Simulation summary

Within r2SCAN with HSE06 band edges, N replacing O in Y$_{2}$Mo$_{4}$O$_{15}$ [P2$_{1}$/c] (crystallographic site 4e, x/a = 0.26, y/b = 0.64, z/c = 0.38) (remark: further charges may be stable) is found to have a luminescence band width at 300 K for capture of a hole by the defect with charge -1 of 0.62 eV.